HfZrTa₂Si₂ in Fmm2, no. 42 by PBEsol => unit cell volume 406.5 Å³, number of atoms in the cell 24, volume per atom 16.94 Å³
La3Y3Zn3Al2Ga in Imm2 by r²SCAN => volume of the conventional unit cell (24 atoms) 603.4 Å³
Tl₂SrCl₄ in P4/mmm, no. 123 by r²SCAN => unit-cell volume (Z = 3) 607.9 Å³
NaCa₃Ni₂Co₂N₄ in Cmm2, no. 35 by PBEsol => volume of the unit cell 342.7 Å³, number of formula units Z 2